DFT results

FeNi₄S₄ in I4̄2m, #121 / r2SCAN meta-GGA / imaginary part of the dielectric constant due to interband transitions at 3 eV 5.2 / imaginary part of the dielectric constant due to interband transitions at 5 eV 3.7
GaSbO4 in I41md / r2SCAN meta-GGA / mean atomic volume 10.8 Å³ per atom
InMg₂AgS₄ in I4̄2m, #121, Mg_In, growth conditions most conducive to defect formation / r²SCAN with HSE06 band edges / charge-state +1 formation energy (EF at the VB maximum) 0.92 eV / charge-state 0 formation energy (EF at the VB maximum) 1.24 eV / charge-state -1 formation energy (EF at the VB maximum) 1.91 eV
TcLa₇Cl₁₂ in R3̄, #148 / r²SCAN+rVV10 shifted to the HSE06 gap / optical permittivity ε_opt 22.0 / direct optical absorption coefficient α at λ = 589 nm 8.2 per μm / maximum theoretical PV efficiency for a 0.5-micrometer-thick absorber (direct absorption only) 1.1 %
MnPS₃ in P3̄1m, #162 / r²SCAN+rVV10 / mean net atomic charge of Mn from Bader analysis 1.26 e / mean net atomic charge of P from Bader analysis 1.29 e / mean net atomic charge of S from Bader analysis -0.85 e
CaB2C6 in Fmm2 / r²SCAN+rVV10 / density ρ 2.18 g/cm3 / formation energy with respect to competing phases 47 meV per atom / cohesive energy (E_coh) 6.99 eV atom⁻¹
RuMn₃Sc₂ in C2/m, #12, (001) slab, terminated by 3 Mn over Sc / r2SCAN meta-GGA / E_vac − EF 4.58 eV
Al₂Ag₂S₃Te in C2, #5 / PET-MAD-S 1.6 (machine-learned potential) / E_form -0.79 eV atom⁻¹